We ran r2SCAN on beta-osmium tetraphosphide (P-1, #2) and found that its rms displacement at 298 K (Os, a) is 0.047 Å, its rms displacement at 298 K (Os, b) is 0.047 Å, its rms displacement at 298 K (Os, c) is 0.048 Å, its rms displacement at 298 K (P, a) is 0.058 Å, its rms displacement at 298 K (P, b) is 0.058 Å and its rms displacement at 298 K (P, c) is 0.058 Å.

As measured, TiO(SO4) (phase not stated) has a density of 2.96 g/cm³. We ran r2SCAN+rVV10 on TiO(SO4) (Pnma) and found that its density is 2.79 g/cm³, its energy above competing phases is 21 meV/atom and its cohesive energy is 5.42 eV/atom.

When rhombohedral As3Ba8Br4Sb (R-3m, #166) is calculated with r2SCAN+rVV10, the mean Bader basin volume (Ba) is 30.6 Å³, the mean Bader basin volume (Sb) is 55.7 Å³, the mean Bader basin volume (As) is 48.2 Å³ and the mean Bader basin volume (Br) is 44.7 Å³.

When CsBi2CuS4 (Cmc21) is calculated with r2SCAN+rVV10, the elastic constant (C44) is 14.1 GPa, the elastic constant (C55) is 20.6 GPa and the elastic constant (C66) is 33.6 GPa.

We ran r2SCAN+rVV10 on Tl2SeBr2Cl4 (I4/mmm) and found that its electrons per atom (filled shells, Cl 3p) is 5.3 and its band centre from the valence band top (filled shells, Cl 3p) is -1.92 eV.

When tetragonal SrO2 (strontium dioxide) (I4/mmm, #139) (pressurized to 6 GPa) is calculated with HSE06, the theoretical smallest direct gap is 4.558 eV and the hole mass (harmonic mean over directions) is 2.222 m_e.

We ran r2SCAN+rVV10 and r2SCAN on orthorhombic Ag2BaSe4Si (I222, #23) and found that its elastic constant (C44) is 15.2 GPa, its elastic constant (C55) is 16.6 GPa and its elastic constant (C66) is 25.1 GPa.

We ran r2SCAN+rVV10 shifted to the HSE06 gap on C15H16Cl4S2Sn (C2/c) and found that its theoretical onset above band gap is 0.10 eV, its onset of direct absorption at 10 per μm is 2.75 eV, its direct absorption at 589 nm is 0.00 per μm and its efficiency of an ideal solar cell 0.5 μm thick by direct absorption is 9.4 %.